1. Ag2GeSe2S [Cmc21], p-type carriers: r2SCAN+SOC (remark: The undoped crystal's own electrons and holes change the coefficient by 10 μV/K or more up to 10¹⁸ per cm³ at 600 K and up to 10¹⁹ at 900 K, and the second set's often at heavier doping and lower temperature too. Those values, of which some even have their sign reversed, hang on the gap, and on giving electrons and holes the same relaxation time. r2SCAN usually makes a gap too narrow. HSE06 gives these bands a gap of 1.05 eV) highest power factor over relaxation time (300 K) 5.5 ×10¹⁰ W/(m K² s), highest power factor over relaxation time (600 K) 21 ×10¹⁰ W/(m K² s), highest power factor over relaxation time (900 K) 35 ×10¹⁰ W/(m K² s)
2. mercury beryllium selenide (Hg4BeSe5) [I-4], substitutional Br impurity at the Se site (Br_{Se}), 2c site at fractional coordinates (0, 0.5, 0.25), growth optimized for forming this defect: r2SCAN+rVV10 with HSE06 band edges formation energy with Fermi level at valence band top (charge +1) -0.49 eV, formation energy with Fermi level at valence band top (charge 0) 0.12 eV
3. barium strontium calcium telluride (BaSr2CaTe4) [P2/m]: PET-OMAD-S+D3(BJ) (machine-learned potential) bulk modulus 39 GPa
4. gold silicide (AuSi) [Cmcm]: r²SCAN volume 22.0 Å³/atom
5. Ti2At3Cl3 [P-62m]: r2SCAN+rVV10 field gradient Vzz (Cl) -6.33 ×10²¹ V/m², field gradient's asymmetry (Cl) 0.36, quadrupole coupling size (Cl) 12.5 MHz, highest NQR line (Cl) 6.38 MHz
6. rhombohedral BiFeO3 [R3c]: PBEsol+U (remark: without LO-TO splitting) highest zone-center phonon 620 cm-1 [experimental value: highest zone-centre phonon 525 cm⁻¹ (rhombohedral R3c, bulk sample, E mode, Raman spectroscopy)]
7. Zr-Ni-Ir compound Zr2Ni5Ir [Pbam]: r²SCAN interband ε2 (0.5 eV) 16, interband ε2 (0.75 eV) 11, interband ε2 (1 eV) 15, interband ε2 (1.25 eV) 28, interband ε2 (1.5 eV) 40, interband ε2 (2 eV) 43
8. barium strontium indium oxide (BaSr2In6O12) [P-6]: r2SCAN shifted to the HSE06 gap refractive index at 589 nm (across c) 2.03, refractive index at 589 nm (along c) 2.06
9. BaPH [R3m]: r2SCAN shifted to the HSE06 gap theoretical onset above band gap 0.48 eV, onset of direct absorption at 10 per μm 2.30 eV, direct absorption at 589 nm 6.1 per μm, efficiency of an ideal solar cell 0.5 μm thick by direct absorption 16.3 %
10. Co-Ni-Ir compound Co2Ni2Ir [C2/m]: r²SCAN sizes of spin moments (with spin-orbit coupling, Co) 2.04 μB, sizes of spin moments (with spin-orbit coupling, Ni) 0.80 μB, sizes of spin moments (with spin-orbit coupling, Ir) 0.78 μB, net spin moment (with spin-orbit coupling) 6.10 μB per formula unit
11. Ti2CrIr2AgAl2 [P-4m2]: r²SCAN resistivity times mean free path along worst axis 22.3 ×10⁻¹⁶ Ω m², spin polarisation of current 34 %
12. NbSe2Cl2 [P-1], substitutional Ru impurity at the Se site (Ru_{Se}): r2SCAN+rVV10, against HSE06's band edges defect's donor level, below the conduction-band bottom 1.20 eV, defect's acceptor level, above the valence-band top 0.91 eV, defect's deepest level, from the nearer band edge 0.91 eV